Computed values

[r²SCAN+D4] Cl4 H4 N1 P1 (space group No. 2): unit-cell volume (Z = 2) = 357.2 Å³
[DFT (PBEsol)] As1 Cu1 Rb5 Sb1 (space group No. 160): unit-cell volume (hexagonal axes) = 869.0 Å³, number of atoms in the cell = 24
[r²SCAN+D3(BJ)-ATM] CdHg2MgTe4 (space group I-4): unit cell volume = 551.6 Å³, number of atoms in the cell = 16
[rVV10] iron (space group No. 225) (remark: doubtful): volume of the unit cell (4 atoms) = 41.23 Å³, volume per atom = 10.31 Å³
[DFT (PBEsol)] Au1 Hf1 Zr2 (space group No. 123): volume of the unit cell (4 atoms) = 82.38 Å³
[HSE06 hybrid DFT] Be1 S5 Zn4 (space group No. 119): unit cell volume = 375.0 Å³, number of atoms in the cell = 20
[r2SCAN meta-GGA] CuBe2AlB2 (space group P-4m2): volume of the unit cell (Z = 1) = 58.50 Å³, volume per atom = 9.750 Å³
[r2SCAN meta-GGA] In1 Zr4 (space group No. 74): volume of the conventional unit cell = 449.2 Å³, number of formula units Z = 4, volume per atom = 22.46 Å³
[HSE06 hybrid DFT] I4 K2 Na1 Rb1 (space group No. 10): unit cell volume = 354.8 Å³, number of formula units Z = 1
[r²SCAN+U] Cr2 Li1 Mo3 O12 (space group No. 2): unit cell volume (Z = 2) = 492.1 Å³, volume per atom = 13.67 Å³
[r2SCAN meta-GGA] Cs1 Gd1 Ir4 Si4 (space group No. 123): cell volume (10 atoms) = 205.0 Å³
[PBE+D3(BJ)] Hf4 S2 Se8 Zr1 (space group No. 156): volume of the conventional unit cell = 356.2 Å³, number of formula units Z = 1, volume per atom = 23.75 Å³
[HSE06 hybrid DFT] Br5 Cs4 Ga1 (space group No. 79): volume of the conventional unit cell = 932.2 Å³, number of formula units Z = 2
[DFT (PBEsol)] Nb2Os3Sn2 (space group R3m): unit cell volume (hexagonal axes, Z = 3) = 367.2 Å³, volume per atom = 17.49 Å³
[DFT (PBEsol)] Al1 Na1 S2 (space group No. 160): cell volume (hexagonal axes) = 214.9 Å³, number of atoms in the cell = 12, volume per atom = 17.91 Å³
[DFT (PBE)] α-BaZn2As2 (space group Pnma): cell volume V (20 atoms) = 474.8 Å³
[MACE-MPA-0 (machine-learned potential)] N4 Ta3 W1 (space group No. 44): conventional cell volume (Z = 2) = 169.8 Å³
[DFT (PBEsol)] cobalt(III) oxide (space group No. 206): volume of the conventional unit cell = 688.1 Å³, number of formula units Z = 16
[DFT (PBE)] As1 Br1 Zn2 (space group No. 166): cell volume (hexagonal axes) = 255.0 Å³, number of formula units Z = 3
[Stillinger-Weber (force field)] Cd6S3SeTe2 (space group P3m1): conventional cell volume = 337.2 Å³, number of formula units Z = 1
[DFT (PBEsol)] Si1 V2 (space group No. 62): volume of the unit cell (Z = 4) = 155.5 Å³, volume per atom = 12.96 Å³
[r2SCAN meta-GGA] Pd1 Sb1 Zr1 (space group No. 186): conventional cell volume = 120.4 Å³, number of atoms in the cell = 6, volume per atom = 20.06 Å³
[DFT-LDA] RbAu3Si (space group R3m): unit cell volume (hexagonal axes, Z = 3) = 332.3 Å³
[DFT-LDA] Ag1 In1 Zn1 Zr1 (space group No. 99): cell volume V = 70.28 Å³, number of atoms in the cell = 4, volume per atom = 17.57 Å³
[r2SCAN meta-GGA] Au1 Pd2 Zn1 (space group No. 123): unit cell volume (4 atoms) = 60.24 Å³, volume per atom = 15.06 Å³
[PET-MAD-S 1.6 (machine-learned potential)] N3 Nb2 Zr1 (space group No. 38): cell volume V (Z = 2) = 137.2 Å³
[r²SCAN+rVV10] Ac3 Bi5 Ti1 (space group No. 193): unit cell volume (Z = 2) = 575.5 Å³, volume per atom = 31.97 Å³
[r2SCAN meta-GGA] MgCoSi (space group Pnma): unit cell volume = 164.4 Å³, number of atoms in the cell = 12, volume per atom = 13.70 Å³
[SevenNet-l3i5 (machine-learned potential)] BaNpO3 (space group Pm-3m): volume of the conventional unit cell (Z = 1) = 86.82 Å³
[HSE06 hybrid DFT] Ba4La2Ti3Nb2O18 (space group R-3m): volume of the conventional unit cell (hexagonal axes) = 1147 Å³, number of atoms in the cell = 87
[DFT (PBEsol)] Ge1 Ni3 Pd2 Si3 (space group No. 38): unit-cell volume = 230.4 Å³, number of formula units Z = 2
[SCAN] CaCl2-type calcium bromide: unit cell volume (6 atoms) = 195.7 Å³, volume per atom = 32.62 Å³